Within r2SCAN+rVV10, HgIn2S2 (#187) is found to have a unit cell volume of 140.6 Å³, a number of formula units Z of 1 and a volume per atom of 28.11 Å³.
Within DFT-HSE06, CaMgW2O8 (C2/m) is found to have a unit cell volume (48 atoms) of 731.5 Å³.
SrAl2P2 (#194) was studied in DFT (LDA), where its unit cell volume (Z = 2) equals 219.5 Å³.
LiBiSe2 (#141) was studied in r2SCAN+rVV10, where its unit cell volume equals 384.8 Å³ and its number of atoms in the cell equals 16.
Pd2PtCo3O6 (#12) was studied in PET-MAD-S 1.6 (machine-learned potential), where its unit cell volume equals 245.6 Å³ and its number of atoms in the cell equals 24.
Within r2SCAN+U, Ga3VO6 (#15) is found to have a unit cell volume of 427.6 Å³ and a number of atoms in the cell of 40.
Within DFT-r2SCAN, AgCr2Te4 (#227) is found to have a unit cell volume (Z = 8) of 1518 Å³.
Within rVV10, TlBiTe2 (R-3m) is found to have a unit cell volume (hexagonal axes) of 439.0 Å³ and a number of formula units Z of 3.
Within PET-OMat-S+D3(BJ) (machine-learned potential), Li3CuO3 (#136) is found to have a unit cell volume of 262.9 Å³ and a number of formula units Z of 4.
Cd9Te7Se2 (#36) was studied in r2SCAN+rVV10, where its unit cell volume (72 atoms) equals 2387 Å³ and its volume per atom equals 33.15 Å³.
KAgSe (#129) was studied in r2SCAN+rVV10, where its unit cell volume equals 152.3 Å³ and its number of atoms in the cell equals 6.
Within DFT (LDA), germanium phosphide (GeP) (#164) is found to have a unit cell volume of 75.32 Å³, a number of formula units Z of 2 and a volume per atom of 18.83 Å³.